Simulation summary

Compound	Space group	Functional	Remark	Result
MgPt₄Zn₈	I4/mmm	r2SCAN meta-GGA	-	plasma frequency 6.52 eV; rms Fermi velocity 9.02 ×10⁵ m/s; resistivity times mean free path 11.0 ×10⁻¹⁶ Ω m²; lowest plasma frequency 5.12 eV; highest plasma frequency 7.11 eV; resistivity times mean free path along best axis 9.26 ×10⁻¹⁶ Ω m²
K₄ZnF₆	R3̄c	r2SCAN meta-GGA	-	electrons per atom (filled shells, K 3p) 6.0; band centre from the valence band top (filled shells, K 3p) -10.47 eV; electrons per atom (filled shells, Zn 3d) 10; band centre from the valence band top (filled shells, Zn 3d) -2.79 eV; electrons per atom (filled shells, F 2p) 5.8; band centre from the valence band top (filled shells, F 2p) -1.59 eV
Sr₅As₂P₆	C2/m	r2SCAN with spin–orbit coupling	The undoped crystal's own electrons and holes change the coefficient by 10 μV/K or more up to 10¹⁸ per cm³ at 900 K, and the second set's often at heavier doping and lower temperature too. Those values hang on the gap, and on giving electrons and holes the same relaxation time. r2SCAN usually makes a gap too narrow. HSE06 gives these bands a gap of 1.70 eV	undoped conductivity over relaxation time (900 K) 0.0032 ×10¹⁸ per Ω m s
MgBeSnPbP4	Aem2	SG4	doubtful: the gap is so narrow that the bands may be inverted	hole mass (harmonic mean over directions) 0.216 m_e
RbTlGe₂Br₆	C2/c	r2SCAN+rVV10	-	energy above hull 36 meV/atom; cohesive energy 2.95 eV/atom; density 4.47 g/cm³; formation energy with spin-orbit coupling -0.913 eV/atom
Y₅Fe₂Au	I4/mcm	r2SCAN meta-GGA	-	mean Bader basin volume (Y) 19.4 Å³; mean Bader basin volume (Fe) 29.1 Å³; mean Bader basin volume (Au) 42.8 Å³
Y2Ti4Al3N3	C2/c	r2SCAN meta-GGA	-	resistivity times mean free path along worst axis 41.5 ×10⁻¹⁶ Ω m²
Ba₅YO₆	C2/m	r2SCAN meta-GGA	-	plasma frequency 2.56 eV; rms Fermi velocity 5.44 ×10⁵ m/s; resistivity times mean free path 42.1 ×10⁻¹⁶ Ω m²; lowest plasma frequency 2.04 eV; highest plasma frequency 3.17 eV; resistivity times mean free path along best axis 29.0 ×10⁻¹⁶ Ω m²
Cu₂Zn₂Ga	C2/m	r2SCAN meta-GGA	-	field gradient Vzz (Cu) -0.94 ×10²¹ V/m²; field gradient's asymmetry (Cu) 0.68; quadrupole coupling size (Cu) 4.99 MHz; highest NQR line (Cu) 2.68 MHz; field gradient Vzz (Zn) 0.98 ×10²¹ V/m²; field gradient's asymmetry (Zn) 0.53
CrV₂MoO₆	R3	GGA-PBEsol	-	magnetic moment 0.06 μB/atom
PtVSe5	Cmcm	r2SCAN+rVV10	-	mean Bader basin volume (Pt) 17.7 Å³; mean Bader basin volume (V) 9.3 Å³; mean Bader basin volume (Se) 24.5 Å³
YSnSb2	P4/mmm	DFT-LDA	-	density of states within about 0.4 eV of the Fermi level 0.495 states/eV per atom